Calculated properties

MgHf<sub>3</sub>N<sub>4</sub> (R-3m, rhombohedral) by r²SCAN, quasi-harmonic to first order, at constant pressure, with the electrons' part, if any → heat capacity at constant pressure at room temperature (r2SCAN) 160.8 J/(mol K)
Nb<sub>4</sub>FeRu<sub>5</sub> (C2/m, monoclinic) by r2SCAN meta-GGA → energy above hull (E<sub>hull</sub>) 52 meV/atom, atomisation energy per atom 6.41 eV atom⁻¹, electronic density of states at the Fermi level N(E<sub>F</sub>) 0.48 per eV per atom, unrenormalised electronic heat capacity coefficient 11.3 mJ/(mol K²), mass per unit volume 10.18 g/cm³
CuGaCr4S8 (F-43m) by r2SCAN meta-GGA → S<sub>vib</sub>(50 K) 18 J/(mol K), S<sub>vib</sub>(100 K) 80 J/(mol K), S<sub>vib</sub>(200 K) 223 J/(mol K), S<sub>vib</sub>(298 K) 337 J/(mol K), S<sub>vib</sub>(600 K) 564 J/(mol K), S<sub>vib</sub>(1000 K) 739 J/(mol K)
Sr2InIrO6 (Fm-3m) by r2SCAN meta-GGA → energy above hull (E<sub>hull</sub>) 49 meV/atom, atomisation energy per atom 5.05 eV atom⁻¹, electronic density of states at the Fermi level N(E<sub>F</sub>) 0.39 per eV per atom, unrenormalised electronic heat capacity coefficient 9.2 mJ/(mol K²), mass per unit volume 7.26 g/cm³, ΔE<sub>f</sub> with SOC -2.052 eV atom⁻¹